rhombohedral ZnSnO3 (zinc metastannate) in R-3c
functional: HSE06
unit cell volume (hexagonal axes): 343.4 Å³
number of atoms in the cell: 30

tetragonal Tl4H3F in I4/mmm
functional: PBEsol
unit cell volume (16 atoms): 298.1 Å³

CaYPd2 in R3
functional: r2SCAN
unit cell volume (hexagonal axes): 842.4 Å³
number of atoms in the cell: 36

hexagonal indium aluminum phosphide (In2AlP3) in P6_3mc
functional: r2SCAN
unit cell volume: 287.2 Å³
number of atoms in the cell: 12

hexagonal ordered PdTe0.5Se0.5 in P-6m2
functional: PBEsol
unit cell volume (4 atoms): 77.88 Å³

rhombohedral zirconium tungsten nitride (ZrWN2) in R-3m
functional: PET-OMAD-S (machine-learned potential)
unit cell volume (hexagonal axes): 128.9 Å³
number of atoms in the cell: 12

Cd4ZnSeTe4 in Cm
functional: PET-MAD-S 1.6 (machine-learned potential)
unit cell volume: 648.0 Å³
number of atoms in the cell: 20
volume per atom: 32.40 Å³

trigonal MgSiF6 (magnesium hexafluorosilicate) in P312
functional: HSE06
unit cell volume: 83.52 Å³
number of atoms in the cell: 8

orthorhombic PdAuSn8 intermetallic in C222
functional: PBEsol
unit cell volume: 484.2 Å³
number of atoms in the cell: 20

rhombohedral Ba4TiSn2RuO12 in R-3m
functional: PBEsol
unit cell volume (hexagonal axes): 846.6 Å³
number of atoms in the cell: 60

BiVO4 in Pbcn
functional: r2SCAN
unit cell volume: 319.2 Å³
number of atoms in the cell: 24

MgNi2Sn in Fm-3m
functional: r²SCAN+rVV10
unit cell volume: 225.6 Å³
number of atoms in the cell: 16
volume per atom: 14.10 Å³

cubic In2Ge2S7 in Fd-3m
functional: MACE-MPA-0 (machine-learned potential)
unit cell volume (Z = 8): 1819 Å³
volume per atom: 20.67 Å³

vacancy-ordered double perovskite Rb2ZrCl6 in Fm-3m
functional: PET-OMat-S (machine-learned potential)
unit cell volume: 1141 Å³
number of formula units Z: 4

monoclinic cadmium aluminum gallium sulfide (CdAlGaS4) in C2
functional: SevenNet-0 (machine-learned potential)
unit cell volume (Z = 2): 329.7 Å³
volume per atom: 23.55 Å³

GeSiO4 in P21/c
functional: rigid-ion Morse (force field)
unit cell volume: 106.5 Å³
number of formula units Z: 2

tetragonal ordered BaSe0.5Te0.5 in P4/mmm
functional: LAK
unit cell volume (4 atoms): 167.6 Å³

tetragonal IrNiCu3Al5 intermetallic in P4mm
functional: BEEF-vdW
unit cell volume (Z = 1): 132.7 Å³

cubic calcium chromium sulfide (CaCr2S4) in Fd-3m
functional: PBE
unit cell volume: 1174 Å³
number of formula units Z: 8
volume per atom: 20.97 Å³

rhombohedral tantalum tungsten titanium carbide (TaWTi3C5) in R3m
functional: PBEsol
unit cell volume (hexagonal axes): 304.9 Å³
number of atoms in the cell: 30

vacancy-ordered double perovskite cesium hexabromostannate in Fm-3m
functional: MS2
unit cell volume (36 atoms): 1344 Å³

GdBiO2S in P3m1
functional: r2SCAN
unit cell volume: 89.15 Å³
number of formula units Z: 1

cubic ZrCo4Al intermetallic in F-43m
functional: r2SCAN
unit cell volume: 312.5 Å³
number of atoms in the cell: 24

monoclinic Ag2Au8Bi intermetallic in C2/m
functional: r2SCAN
unit cell volume (Z = 2): 426.6 Å³